First-principles data

| Formula | Symmetry | Case | Theory | HSE06-BTE ⟨κl⟩ at 300 K [W/mK] | Lowest principal lattice thermal conductivity (LTC) at 300 K from an HSE06 phonon BTE calculation [W/mK] | κL,max/κL,min at 300 K (HSE06, BTE) | Mean frequency-normalised phonon linewidth at 300 K from HSE06 Boltzmann transport [%] | off-diagonal share of the lattice thermal conductivity at 300 K in an HSE06 BTE calculation [%] |
|---|---|---|---|---|---|---|---|---|
| CuMg2InSe4 | I-42m | temperature: 300 | Boltzmann equation in the hybrid HSE06 | 6.29 | 5.72 | 1.15 | 1.60 | 2.00 |